First-principles data

Task: estimate the r²SCAN+U result for rhombohedral Bi2CoMnO6 [#146].
Answer: volumetric mass density 8.66 g cm⁻³ and energy relative to competing phases 20 meV atom⁻¹

Task: estimate the r²SCAN+rVV10 result for cubic cesium sodium yttrium chloride [#225].
Answer: volumetric mass density 3.25 g cm⁻³, energy relative to competing phases -30 meV atom⁻¹ and E_coh per atom 4.03 eV atom⁻¹

Task: estimate the DFT (PBE) result for orthorhombic Rb2Mn3Te4 [#72].
Answer: volumetric mass density 4.68 g cm⁻³, energy relative to competing phases -64 meV atom⁻¹ and E_coh per atom 3.12 eV atom⁻¹

Q: What does r²SCAN+rVV10 give for NaInTe2 [I4/mcm]?
A: The volumetric mass density is 5.29 g cm⁻³, the energy relative to competing phases is -20 meV atom⁻¹ and the E_coh per atom is 2.93 eV atom⁻¹.

Q: What does DFT (PBEsol) give for tetragonal LiSc2Tc [#123]?
A: The volumetric mass density is 4.14 g cm⁻³ and the density of states at the Fermi level is 0.91 per eV per atom.

Task: estimate the r²SCAN+D4 result for tetragonal Zn2SeCl2 [#119].
Answer: volumetric mass density 3.97 g cm⁻³ and energy relative to competing phases 19 meV atom⁻¹

Q: What does r²SCAN+rVV10 give for tetragonal Cs5InS4 [#82]?
A: The volumetric mass density is 3.80 g cm⁻³, the energy relative to competing phases is 42 meV atom⁻¹ and the E_coh per atom is 3.15 eV atom⁻¹.

Q: What does DFT (PBE) give for orthorhombic LaTa4B4 [#71]?
A: The volumetric mass density is 12.14 g cm⁻³, the energy relative to competing phases is 215 meV atom⁻¹, the E_coh per atom is 7.38 eV atom⁻¹ and the density of states at the Fermi level is 0.66 per eV per atom.

Q: What does DFT (r2SCAN) give for hexagonal RaTiO3 [#194]?
A: The volumetric mass density is 6.91 g cm⁻³ and the E_coh per atom is 6.13 eV atom⁻¹.

Task: estimate the r²SCAN+rVV10 result for monoclinic Li2SeO4·H2O [#4].
Answer: volumetric mass density 2.69 g cm⁻³, energy relative to competing phases 1 meV atom⁻¹ and E_coh per atom 3.92 eV atom⁻¹
In experiments on it, the density is 2.565 g/cm³.

Task: estimate the DFT (r2SCAN) result for tetragonal Ba5Pt2Bi [#140].
Answer: volumetric mass density 7.13 g cm⁻³, E_coh per atom 3.83 eV atom⁻¹ and density of states at the Fermi level 0.95 per eV per atom

Task: estimate the DFT (r2SCAN) result for rhombohedral LiFePt3O8 [#166].
Answer: volumetric mass density 8.25 g cm⁻³, energy relative to competing phases 67 meV atom⁻¹ and E_coh per atom 4.51 eV atom⁻¹

Q: What does DFT (r2SCAN) give for trigonal RbYP2O6 [#163]?
A: The volumetric mass density is 3.51 g cm⁻³, the energy relative to competing phases is 48 meV atom⁻¹ and the E_coh per atom is 5.68 eV atom⁻¹.

Task: estimate the DFT (r2SCAN) result for cubic Li2AuBi [#216].
Answer: volumetric mass density 9.10 g cm⁻³, energy relative to competing phases 30 meV atom⁻¹, E_coh per atom 2.68 eV atom⁻¹ and density of states at the Fermi level 0.10 per eV per atom

Task: estimate the DFT (r2SCAN) result for Mg2Cu2AsP [P21/m].
Answer: volumetric mass density 5.05 g cm⁻³, energy relative to competing phases 22 meV atom⁻¹ and E_coh per atom 3.38 eV atom⁻¹

Task: estimate the DFT (PBE) result for tetragonal lithium tetrahydroberyllate [#122].
Answer: volumetric mass density 0.74 g cm⁻³ and E_coh per atom 2.58 eV atom⁻¹

Q: What does DFT (PBE) give for tetragonal Eu2RuRhSi2 [#115]?
A: The volumetric mass density is 7.51 g cm⁻³, the energy relative to competing phases is -17 meV atom⁻¹, the E_coh per atom is 5.03 eV atom⁻¹ and the density of states at the Fermi level is 0.81 per eV per atom.

Q: What does DFT (r2SCAN) give for rhombohedral Li3SBr [#161]?
A: The volumetric mass density is 2.31 g cm⁻³, the energy relative to competing phases is 73 meV atom⁻¹ and the E_coh per atom is 3.33 eV atom⁻¹.

Task: estimate the DFT (r2SCAN) result for rhombohedral Ce2ThO5 [#166].
Answer: volumetric mass density 8.01 g cm⁻³, energy relative to competing phases 23 meV atom⁻¹ and E_coh per atom 7.35 eV atom⁻¹

Q: What does rev-vdW-DF2 give for rhombohedral Cu6GeTe2 [#166]?
A: The volumetric mass density is 7.68 g cm⁻³ and the density of states at the Fermi level is 0.402 per eV per atom.

Q: What does DFT (r2SCAN) give for LiCoAs [F-43m]?
A: The volumetric mass density is 4.99 g cm⁻³, the energy relative to competing phases is 161 meV atom⁻¹ and the E_coh per atom is 3.36 eV atom⁻¹.

Q: What does DFT (PBE) give for tetragonal VOs2 [#139]?
A: The volumetric mass density is 16.76 g cm⁻³, the energy relative to competing phases is 145 meV atom⁻¹, the E_coh per atom is 7.43 eV atom⁻¹ and the density of states at the Fermi level is 1.01 per eV per atom.

Q: What does r²SCAN+rVV10 give for triclinic Ca3Mn6NiAs6 [#1]?
A: The volumetric mass density is 5.00 g cm⁻³, the energy relative to competing phases is 57 meV atom⁻¹ and the E_coh per atom is 3.97 eV atom⁻¹.

Q: What does DFT (r2SCAN) give for tetragonal BaCr2H4O [#107]?
A: The volumetric mass density is 4.04 g cm⁻³ and the E_coh per atom is 3.25 eV atom⁻¹.